First-principles data

AgGa3As2Se2 (P-4m2) by r²SCAN+rVV10 -> density 5.51 g/cm³, energy above competing phases 18 meV/atom, cohesive energy 3.43 eV/atom
AlK₂HF₄ (P4/mmm) by DFT-r2SCAN -> density 2.42 g/cm³, energy above competing phases 18 meV/atom, cohesive energy 4.27 eV/atom
Pb₂AuRhTh₂ (P6₃mc) by DFT-r2SCAN -> density 12.22 g/cm³, cohesive energy 5.10 eV/atom, states at Fermi level 0.02 per eV per atom
GaMgSc (P6₃/mmc) by DFT-r2SCAN -> density 3.93 g/cm³, energy above competing phases 47 meV/atom, cohesive energy 3.29 eV/atom, states at Fermi level 0.60 per eV per atom
Sc2NiAs (Fm-3m) by DFT-r2SCAN -> density 5.47 g/cm³, energy above competing phases 353 meV/atom, cohesive energy 4.57 eV/atom, states at Fermi level 0.98 per eV per atom
CaVF6 (Fm-3m) by r²SCAN+U -> density 2.48 g/cm³
MnFeCoSi (F-43m) by DFT-PBE -> density 7.48 g/cm³, energy above competing phases 7 meV/atom, cohesive energy 4.97 eV/atom, states at Fermi level 0.41 per eV per atom
Hf2FePt (Fm-3m) by DFT-r2SCAN -> density 14.67 g/cm³, cohesive energy 6.36 eV/atom, states at Fermi level 0.585 per eV per atom
MgTeO₃ (Pnma) by DFT-PBE -> density 5.32 g/cm³, energy above competing phases 54 meV/atom, cohesive energy 4.34 eV/atom
Cs3ZnCl5 (I4/mcm) by DFT-r2SCAN -> density 3.42 g/cm³, energy above competing phases -6 meV/atom, cohesive energy 3.16 eV/atom
Sn₂NiSr (Cmcm) by DFT-r2SCAN -> density 6.54 g/cm³, energy above competing phases -13 meV/atom, cohesive energy 3.76 eV/atom, states at Fermi level 0.49 per eV per atom
Fe₄Cu₃EuO₁₂ (Im3̄) by DFT-r2SCAN -> density 6.48 g/cm³, energy above competing phases -7 meV/atom, cohesive energy 4.84 eV/atom, states at Fermi level 0.79 per eV per atom